- ScTaO4 (space group P-4m2, No. 115): SevenNet-l3i5 (machine-learned potential) cell volume V (Z = 1) 64.62 Å³
- C4H6N2Te2Ge (space group Pmmn, No. 59): r²SCAN+D3(BJ) conventional cell volume (30 atoms) 493.1 Å³
- CdPdO2 (space group P4/mmm, No. 123): r2SCAN unit cell volume 49.79 Å³, number of atoms in the cell 4
- beta-YF3-type SmF3: r2SCAN cell volume V 204.3 Å³, number of formula units Z 4
- TlCu3Se2 (space group C2/m, No. 12): r²SCAN+rVV10 volume of the conventional unit cell (24 atoms) 459.8 Å³
- RbSrBr3 (space group R-3c, No. 167): r2SCAN unit cell volume (hexagonal axes) 1198 Å³, number of formula units Z 6
- Ruddlesden–Popper Ca3Mn2O7 (space group Cmc21, No. 36): r2SCAN volume of the unit cell 528.5 Å³, number of formula units Z 4, volume per atom 11.01 Å³
- BaAg2ZnPb (space group Imm2, No. 44): r²SCAN+SOC volume of the conventional unit cell 257.1 Å³, number of atoms in the cell 10, volume per atom 25.71 Å³
- W5S6Se4 (space group Cm): PBE+D3(BJ) unit-cell volume 554.7 Å³, number of atoms in the cell 30, volume per atom 18.49 Å³
- HfZrNbN3 (space group Imm2, No. 44): PBE unit cell volume 138.9 Å³, number of atoms in the cell 12
- Be3ZnAt8 (space group C2): HSE06+D3 unit cell volume 970.1 Å³, number of formula units Z 2
- ThCr2Si2-type LuIr2Si2: r²SCAN+rVV10 cell volume 158.7 Å³, number of atoms in the cell 10